Q: What does r²SCAN+rVV10 give for monoclinic PdCrTe$_4$ [P2/m] (orbitals: Cr Pd Te)?
A: The theoretical band gap of a free layer is 0.00 eV.